- Cs2Rb3TlCl6 in C2/m: r2SCAN+rVV10 electrons per atom (filled shells, Tl 6p) 0.7, electrons per atom (filled shells, Cl 3p) 5.8, band centre from the valence band top (filled shells, Cl 3p) -1.00 eV
- Sc2Ni3Ge5 in Cmc21: r2SCAN electrons per atom (filled shells, Sc 3d) 2.0, band centre from the Fermi level (filled shells, Sc 3d) -2.87 eV, electrons per atom (filled shells, Ni 3d) 8.9, band centre from the Fermi level (filled shells, Ni 3d) -2.86 eV, electrons per atom (filled shells, Ge 4s) 1.5, band centre from the Fermi level (filled shells, Ge 4s) -9.42 eV